Computed values

* Ba₃ZrF₁₀ (Cmcm, No. 63): r²SCAN constant-volume specific heat capacity at 298 K 0.446 J/g·K
* Mg₂MnRuAl₂ (Cmmm, No. 65): MACE-MPA-0 (machine-learned potential) volume per atom 18.9 A^3/atom
* CSi₄ (Imma, No. 74): GGA-PBEsol lowest zone-center optical phonon frequency (negative if imaginary) -629.5 cm⁻¹
* Ba2MgB2S6 (C2/m), (20-1) surface, ending in S over B: r²SCAN filled surface-state position with respect to the VB maximum 0.33 eV, tensile surface stress τ averaged over in-plane directions 0.6 N/m
* HfGeAs (P4/nmm), (001) surface: r²SCAN work function Φ 5.13 eV
* LaNi₂Al₅ (Immm, No. 71): r²SCAN intrinsic resistivity at 300 K 11.0 μΩ·cm
* Ti4Sn2C (I4/mmm): r²SCAN interband ε2 at 3 eV 18, interband ε2 at 5 eV 12
* Ca₂Pd₃ZnSi₄ (P-4m2, No. 115): r²SCAN average Bader volume of Ca 13.2 Å³, average Bader volume of Pd 21.9 Å³, average Bader volume of Zn 15.0 Å³, average Bader volume of Si 16.9 Å³
* Rb₂V₃O₈ (P4bm, No. 100), 300 K: r2SCAN+U median group speed of heat-carrying modes in the direction of best heat conduction 1.6 km s⁻¹, median lifetime of heat-carrying phonons along the direction of highest thermal conductivity 0.59 ps
* BaYAgSe₂S (Cmcm, No. 63), 300 K: r2SCAN+rVV10 phononic part of the thermal conductivity 2.5 W/m-K, isotopically pure κph 2.5 W/m-K, lattice thermal conductivity κL for 100 nm grains 1.8 W/m-K, phonon thermal diffusivity 1.6 mm²/s, isochoric heat capacity Cv 1.55 MJ/(m³ K), anharmonic linewidth/frequency (heat-capacity-weighted, %) 1.9
* AgNiRuF6 (P-31c): HSE computed band gap 2.66 eV
* Ti3Nb2Rh2 (I4/mmm): r²SCAN ε′(633 nm) -12, imaginary part of the dielectric function at 633 nm 23
* TlGdP₂S₆ (P2₁, No. 4): r2SCAN+rVV10 energy above the convex hull 0.0 meV/atom, E_coh 4.16 eV atom⁻¹, density ρ 4.38 g/cm³, formation enthalpy with spin-orbit coupling -0.924 eV atom⁻¹
* Rb₂AgSbO₄ (110) surface (P4/mmm, No. 123): r²SCAN (remark: may be polar) surface energy γ 1.03 J/m²
* CuGa₁₂Al₆ (R-3, No. 148): r²SCAN Cu 3d orbital occupancy per atom 9.7, mean energy of the filled copper 3d states measured from the Fermi level -3.70 eV, Ga 4s orbital occupancy per atom 1.1, mean energy of the filled gallium 4s states measured from the Fermi level -5.87 eV, Ga 4p orbital occupancy per atom 2.0, mean energy of the filled gallium 4p states measured from the Fermi level -3.86 eV
* SrGaBi2 (P4/nmm): r2SCAN+rVV10 electronic density of states at the Fermi level N(EF) 0.31 per eV per atom
* La₈AsP₃Te₄ (R-3m, No. 166): r2SCAN+rVV10 CIELAB lightness 58, CIELAB a* -7, color parameter b* -3, CIELAB chroma 8
* Be₂SnSiAs₄ (I-4, No. 82), Cr_{Sn} defect, at the allowed chemical potentials that minimize its formation energy: r2SCAN with HSE06 band edges defect formation energy at the valence band maximum (q = 0) 1.26 eV, defect formation energy at the valence band maximum (q = -1) 1.95 eV, defect formation energy at the valence band maximum (q = -2) 3.27 eV
* ZrAuZn₂ (P4/mmm, No. 123): r²SCAN volume per atom 17.2 A^3/atom
* B₄AsP₃ (I-42m, No. 121): HSE computed band gap 1.89 eV
* Mn5Si3-type Zr₅Si₃ (P6₃/mcm, No. 193): r²SCAN length of lattice vector a 7.997 Å, cell parameter along the c axis 5.573 Å [experiment: a = 7.89, c = 5.56 Å (D8_8)]
* CaIn₂SnTe₄ (P2/m, No. 10): r2SCAN+rVV10 average Bader volume of Ca 14.7 Å³, average Bader volume of In 23.3 Å³, average Bader volume of Sn 25.8 Å³, average Bader volume of Te 40.2 Å³
* TaN(10-11) [P-6m2] on a Tl₂BeF₄(001) [Pnma] substrate: r2SCAN+rVV10 shortest distance across the interface 2.07 Å, interface dipole potential step ΔV 0.95 eV
* SrAl₂As₂ (P2/m, No. 10): r²SCAN Al 3p orbital occupancy per atom 1.9, As 4s orbital occupancy per atom 1.5, barycentre of the filled part of the As 4s band referenced to the valence band edge Ev -11.23 eV, As 4p orbital occupancy per atom 4.2, barycentre of the filled part of the As 4p band referenced to the valence band edge Ev -3.04 eV